DFT results

AuSbO2 in Ama2
functional: r2SCAN+rVV10
unit cell volume: 288.6 Å³
number of formula units Z: 4

SrMgPt2Zn in I-4m2
functional: GGA-PBEsol
unit cell volume: 201.1 Å³
number of atoms in the cell: 10

HfPtNiGa in P-6m2
functional: TM
unit cell volume: 123.4 Å³
number of formula units Z: 2

LaAuO2 in Pnnm
functional: HSE06
unit cell volume: 137.0 Å³
number of atoms in the cell: 8